{"formula": "LaNi4Cu", "sg": "Cmmm", "case": "hydrogen interstitial (H_i)", "xc": "PBEsol", "binding energy of one added H atom [eV]": 0.37, "volume that one added H atom takes up [Å³]": 2.6, "change of the cell's net moment with one H atom added [μB]": 0.00}
{"formula": "MgWN2", "sg": "P3_1", "case": "hydrogen interstitial (H_i)", "xc": "r2SCAN", "remark": "may include the filling of a band", "binding energy of one added H atom [eV]": -2.09}